Compound	Symmetry	Functional	Unit cell volume (8 atoms) [Å³]
HfVAl6	P4/mmm	DFT-LDA	122.5